Calculated properties

When Ag8 Al1 Zn2 (C2/m) is calculated with r²SCAN, the mean atoms-in-molecules (AIM) charge on Ag is -0.21 e, the mean atoms-in-molecules (AIM) charge on Zn is 0.30 e and the mean atoms-in-molecules (AIM) charge on Al is 1.05 e.

We ran r²SCAN on Re4 Rh1 Ti5 (P4/mmm) and found that its 450 nm reflectance is 50 %, its 550 nm reflectance is 52 %, its 633 nm reflectance is 53 % and its 650 nm reflectance is 53 %.

We ran r²SCAN+rVV10 on C17H16BrNO3S (P-1) and found that its effective hole mass mh parallel to [110] is 4.1 mₑ and its hole effective mass at 11° from [101] is 31 mₑ.

When Fm3̄m LaN (100) covered by R3̄m Bi₂GeTe₄ (0001) is calculated with r²SCAN+rVV10 with HSE06 band edges, the hole barrier from the film into the substrate is -0.16 eV.

We ran HSE06 on Ga on Zr's site next to interstitial F in monoclinic ZrO2 (P21/c) (remark: the host may rearrange around F_i(0); F_i can rearrange into a lower defect) and found that its pairing energy (neutral defects, > 0 is attractive) is 2.23 eV.

When Ca2 Mn1 O3 (P3̄m1) is calculated with r²SCAN+U, the CBM effective mass is 0.85 mₑ.

When an oxygen–gallium divacancy (V_O–V_Ga) in Ga1 In1 O4 Zn1 (P2/m) (alloy in an ordered configuration) is calculated with r²SCAN, the metastable donor level (1+/0) above Ev is 0.11 eV.

When a neutral vacancy on the Sr sublattice (V_Sr) in monoclinic SrC₂ (Sr-rich regime) is calculated with r²SCAN, the change in total magnetic moment is 0.0 μB.

We ran LDA on Cd2 S1 Se1 (I4₁/amd) (+1.5% biaxial strain parallel to (001), zero out-of-plane strain) and found that its DOS within ~0.2 eV of EF is 0.284 states/eV per atom, its E_strain is 5.222 meV per atom and its average in-plane stress (σxx + σyy)/2 (tensile > 0) is 2.587 GPa.

We ran MACE-MPA-0+D3(BJ) (machine-learned potential) on La2 Sb1 Sc1 Te6 (Cm) and found that its formation energy per atom is -1.02 eV atom⁻¹.

We ran r²SCAN+rVV10 on a Pmmn CuTe (001)/P2₁ Te₂O₅ (100) junction (remark: this method failed a lab check: work of separation) and found that its W_sep is 0.45 J/m2.

When CsTl2MoCl8 (P2/m) is calculated with r²SCAN+U+rVV10, the effective electron mass m*e (∥ [101]) is 0.85 mₑ and the electron effective mass along the b axis is 1.9 mₑ.

We ran r²SCAN on Sc1 Y1 Zn2 (P4/mmm) and found that its 450 nm reflectance is 51 %, its 550 nm reflectance is 49 %, its 633 nm reflectance is 50 % and its 650 nm reflectance is 50 %.

When Co5 Mn1 (Cmmm) is calculated with r²SCAN, the width of the photon-energy range with hyperbolic dispersion is 0.00 eV and the interband ε2 averaged over 800–2500 nm is 31.

We ran r²SCAN with spin–orbit coupling on Cl1 I2 Sc1 (C2/m) and found that its SOC-induced valence-band spin splitting is 0.00 meV, its k-linear spin-splitting coefficient of the valence band is 0.00 eV Å, its spin splitting ΔCB is 0.00 meV and its CB spin-splitting coefficient α is 0.00 eV Å.

We ran r²SCAN on 1T-Nb₂CS₂ and found that its (1/ρ)(dρ/dT) at 300 K is 0.38 % per K, its ρ(77 K) is 15 micro-ohm cm, its resistivity of a 8 nm nanowire along the most favorable of the three axes at 300 K is 73 micro-ohm cm, its 300 K current-weighted mean free path of conduction electrons is 2.2 nm, its Drude momentum relaxation time at 300 K is 3.7 fs and its Wiedemann–Franz electronic thermal conductivity at 300 K is 8.0 W m⁻¹ K⁻¹.

We ran HSE06+D3 on C₂H₈FN₄O₄P (Cc) (uniaxially strained by -1.5% along [001]) and found that its first-shell F bond distance (max.) is 1.572 Å and its avg. transverse strain εT is 0.405 %.

We ran r²SCAN on Hf1 O8 Sr1 V2 (C2/m) (uniaxially strained by -0.75% along [001]) and found that its minimum optical phonon frequency ω_min at the Γ point (imaginary modes negative) is 37.21 cm-1, its mean electronic dielectric constant ε∞ is 3.610 and its mean long-wavelength refractive index is 1.900.

When Al3 Ba1 Fe1 (Pm3̄m) is calculated with r²SCAN, the principal component of the electric field gradient at the barium site is 0.00 ×10²¹ V/m², the principal component of the electric field gradient at the iron site is 0.00 ×10²¹ V/m², the principal component of the electric field gradient at the aluminum site is -5.49 ×10²¹ V/m², the electric field gradient asymmetry η at the aluminum nucleus is 0.00, the Al quadrupolar coupling constant CQ (absolute value) is 19.5 MHz and the frequency of the uppermost Al NQR line is 5.84 MHz.

We ran DD-RSH-CAM on the La self-interstitial (Laᵢ) in La2 Mo1 O6 (I4₁/acd) and found that its transition level (3+/0) above Ev is 3.39 eV and its transition level (3+/0) below Ec is 1.75 eV.

We ran r²SCAN on Ag1 Ga1 Sr6 (I4/mmm) and found that its crystal density is 3.47 g/cm^3.

When Al4 Sc1 Ta1 (F4̄3m) is calculated with PBEsol, the minimum optical phonon frequency ω_min at the Γ point (imaginary modes negative) is 132.2 cm-1.

We ran r²SCAN+U+rVV10 on the (0001) surface plane of Br9 Cr2 Cs3 (P6₃/mmc) (top layer Cs, then 3 Br) and found that its local moment on the chromium atoms nearest the surface is 2.86 μB.

When a Li-for-Sr substitution (Li_Sr) in Au2 O4 Sr1 (I4₁/a) is calculated with r²SCAN with HSE06 band edges (remark: further charges may be stable), the number of unpaired electrons in the 0 charge state is 1 and the number of unpaired electrons in the -1 charge state is 0.00.

We ran r²SCAN+rVV10 on Ag1 Ba1 Te3 Y1 (Cmcm) and found that its vib. free energy (50 K) is 16 meV per atom, its vib. free energy (100 K) is 8 meV per atom, its vib. free energy (200 K) is -23 meV per atom, its vib. free energy (298 K) is -66 meV per atom, its vib. free energy (600 K) is -242 meV per atom and its vib. free energy (1000 K) is -535 meV per atom.

When Cr6 Ti1 W5 (Immm) is calculated with r²SCAN, the Ti magnetic moment is -0.22 μB.

When Al8 Ba3 Ca1 (R3m) is calculated with r²SCAN, the bulk modulus B is 47 GPa.

We ran r²SCAN+rVV10 on N1 Zr1 (P6₃/mmc) and found that its width of the transparency window above the lowest plasmon is 0.00 eV, its width of the energy window where the principal components of Re ε differ in sign is 0.00 eV, its CIELAB chroma C*ab is 8, its lightness in CIE L*a*b* colour space is 84, its a* is 2 and its b* value is 8.

We ran PET-OMat-S (machine-learned potential) on Hf6FeNi (I4/mmm) and found that its stiffness matrix element C44 is 54.60 GPa, its Poisson's ratio (Voigt–Reuss–Hill average) is 0.313, its longitudinal acoustic velocity (polycrystalline average) is 3.750 km/s, its vt (polycrystal) is 1.957 km/s and its Debye temperature from elastic constants is 244.9 K.

We ran r²SCAN on Na2SiH6 (Fm-3m) and found that its minimum Si–H interatomic distance is 1.60 Å and its minimum Na–H interatomic distance is 2.50 Å.

When Mg2Ag2Ga2Se3S3 (P1) is calculated with r²SCAN, the formation energy per atom is -0.89 eV atom⁻¹.

We ran r²SCAN on Cl1 F6 Na1 (C2/m) and found that its CBM effective mass is 4.80 mₑ.